Crystal, Space group, Theory, Electron group velocity at the Fermi surface [10⁵ m/s]
Pd2Ca5, C2/c, r2SCAN meta-GGA, 3.76
Ru2Y3Si3, Cmcm, r2SCAN meta-GGA, 3.10
IrZr3, I-42m, r2SCAN meta-GGA, 1.83
Nb3Sb, Pm-3n, r2SCAN meta-GGA, 3.47